Calculated properties

formula; symmetry; theory; remark; result
triclinic Li4 O18 P6 Sn1; P1; r2SCAN; -; "E above hull 34 meV atom⁻¹; cohesive energy per atom 5.12 eV per atom; calculated density 3.03 g/cm3; energy of formation including the spin-orbit interaction -2.323 eV per atom"
triclinic F4 Ni1 Zn1; P-1; r2SCAN+U; without LO-TO splitting; highest Γ-point phonon frequency 559 1/cm